First-principles data

| Crystal | Symmetry | measured | Theory | Result |
|---|---|---|---|---|
| BeV2C2 | R-3m | - | r2SCAN meta-GGA | density 5.08 g/cm3; decomposition energy ΔE_d (compound minus competing phases) 56 meV per atom; atomization energy per atom 6.17 eV/atom; N(E_F) 0.25 per eV per atom |
| Lu5Zn2N5 | I4/mmm | - | r2SCAN+rVV10 | density 11.12 g/cm3; decomposition energy ΔE_d (compound minus competing phases) 49 meV per atom; atomization energy per atom 5.94 eV/atom; N(E_F) 0.12 per eV per atom |
| BiIrLu | F-43m | - | GGA-PBE | density 13.11 g/cm3; decomposition energy ΔE_d (compound minus competing phases) 47 meV per atom; atomization energy per atom 5.26 eV/atom; N(E_F) 0.81 per eV per atom |
| Pb7Tl2K6 | P1 | - | r2SCAN meta-GGA | density 5.31 g/cm3; decomposition energy ΔE_d (compound minus competing phases) 31 meV per atom; atomization energy per atom 2.20 eV/atom |
| CsCl-type CdCa | - | - | r2SCAN meta-GGA | density 4.55 g/cm3; decomposition energy ΔE_d (compound minus competing phases) -41 meV per atom; atomization energy per atom 1.95 eV/atom; N(E_F) 0.59 per eV per atom |
| MoWGe | P3m1 | - | GGA-PBEsol | density 12.66 g/cm3; average nearest-neighbor distance ⟨d_NN⟩ 2.678 Å; length of lattice vector a 2.898 Å; cell parameter along the c axis 6.352 Å; average Ge-site bond length (6 nearest neighbors) 2.682 Å |
| CdCaSi2P4 | I-4 | - | r2SCAN meta-GGA | density 3.15 g/cm3; decomposition energy ΔE_d (compound minus competing phases) 76 meV per atom; atomization energy per atom 3.73 eV/atom |
| Ru2VSi | Fm-3m | - | r2SCAN meta-GGA | density 9.10 g/cm3; decomposition energy ΔE_d (compound minus competing phases) -76 meV per atom; atomization energy per atom 6.13 eV/atom; N(E_F) 0.51 per eV per atom |
| SnBiTlS4 | Pmma | - | r2SCAN meta-GGA | density 5.30 g/cm3; decomposition energy ΔE_d (compound minus competing phases) 26 meV per atom; atomization energy per atom 3.22 eV/atom |
| RbIn3Ga2Te8 | C2/m | - | r2SCAN+rVV10 | density 5.67 g/cm3; decomposition energy ΔE_d (compound minus competing phases) 28 meV per atom; atomization energy per atom 3.00 eV/atom |
| BaS2 (barium disulfide) | I4/mcm | BaS2 (YbS2 type, C2/c): density 3.84 g/cm³ (single crystal, X-ray density, X-ray diffraction) | r2SCAN+D3 | density 4.09 g/cm3; decomposition energy ΔE_d (compound minus competing phases) 24 meV per atom |
| FeRhGe | F-43m | - | r2SCAN meta-GGA | density 8.07 g/cm3; decomposition energy ΔE_d (compound minus competing phases) 179 meV per atom; atomization energy per atom 4.86 eV/atom; N(E_F) 0.22 per eV per atom |
| Mn3CuLi2O8 | Cm | - | r2SCAN meta-GGA | density 4.57 g/cm3; decomposition energy ΔE_d (compound minus competing phases) 37 meV per atom; atomization energy per atom 4.73 eV/atom; N(E_F) 0.04 per eV per atom |
| Mn2Tl2Cs5F11 | Amm2 | - | r2SCAN+U | density 5.34 g/cm3 |
| MoC | R3m | MoC (phase not stated): density 9.15 g/cm³ (calculated from X-ray cell) | r2SCAN meta-GGA | density 8.66 g/cm3; decomposition energy ΔE_d (compound minus competing phases) 162 meV per atom; atomization energy per atom 6.62 eV/atom; N(E_F) 0.55 per eV per atom |
| CrNaCl3 | Pnma | - | r2SCAN+rVV10 | density 2.86 g/cm3; atomization energy per atom 3.48 eV/atom |